crystal	symmetry	method	remark	result
Ba2Au2O5	P42/m	DFT-PBE	-	unit-cell volume 321.7 Å³; number of atoms in the cell 18
TiIrO₄	I4̄m2	DFT-PBE	-	unit-cell volume 146.9 Å³; number of atoms in the cell 12; volume per atom 12.24 Å³
Rh₃Ni₂	C2/m	DFT-PBE	-	unit-cell volume 129.1 Å³; number of atoms in the cell 10
Ga2Al3P5	C2	PET-OMAD-S+D3(BJ) (machine-learned potential)	-	unit-cell volume 396.0 Å³; number of formula units Z 2
PdAgO₂	C2/m	MACE-MPA-0 (machine-learned potential)	-	unit-cell volume 232.1 Å³; number of formula units Z 4; volume per atom 14.50 Å³
rock-salt InAs	Fm-3m	optB88-vdW	-	unit-cell volume (8 atoms) 195.3 Å³
LiCd	P4/mmm	MACE-MPA-0 (machine-learned potential)	doubtful	unit-cell volume 36.71 Å³; number of atoms in the cell 2
Ba₃In₂O₅Cl₂	I4/mmm	DFT-r2SCAN	-	unit-cell volume (Z = 2) 454.8 Å³
rock-salt LaS	Fm3̄m	r2SCAN+rVV10, at 300 K with vibrations	-	unit-cell volume (Z = 4) 203.8 Å³
Mg₂RuCu	P4/mmm	DFT-PBEsol	-	unit-cell volume (Z = 1) 58.89 Å³; volume per atom 14.72 Å³
ZrAl₈	I4/mmm	DFT-PBE	-	unit-cell volume (Z = 2) 308.7 Å³
Ti₄Ga₃	P6/mmm	DFT (LDA)	-	unit-cell volume (Z = 1) 103.4 Å³; volume per atom 14.78 Å³